Computed values

hexagonal Co3LuB2 (P6/mmm, No. 191) / PBE+D3 / conventional cell volume 62.10 Å³ / number of formula units Z 1 / volume per atom 10.35 Å³
orthorhombic IrHoSi2 (Cmcm, No. 63) / r2SCAN / conventional cell volume 282.4 Å³ / number of formula units Z 4 / volume per atom 17.65 Å³
orthorhombic CoFe3Y4B4 (Pmm2, No. 25) / r2SCAN / unit cell volume 182.8 Å³ / number of atoms in the cell 12
rhombohedral MgLi6Na6O7 (R-3, No. 148) / r²SCAN+rVV10 / unit cell volume (hexagonal axes, Z = 3) 764.4 Å³
hexagonal GaCr3C2 (P63/mmc, No. 194) / PBEsol / cell volume V (Z = 2) 120.4 Å³
antiperovskite InSc3N (Pm-3m, No. 221) / PBEsol / unit cell volume 86.09 Å³ / number of formula units Z 1
tetragonal Mg4CdS4Se (I-4m2, No. 119) / LDA / unit cell volume 469.6 Å³ / number of atoms in the cell 20
tetragonal Zn2LaSbAs (P4/nmm, No. 129) / PBEsol / cell volume 219.3 Å³ / number of atoms in the cell 10 / volume per atom 21.93 Å³